| compound | symmetry | method | result |
|---|---|---|---|
| Sc4Hf3O12 | P-1 | r2SCAN meta-GGA | cell volume V 441.2 Å³; number of atoms in the cell 38; volume per atom 11.61 Å³ |
| K2NiF4-type Ca2GeO4 | I4/mmm | rigid-ion Morse (force field) | cell volume V 164.3 Å³; number of formula units Z 2; volume per atom 11.73 Å³ |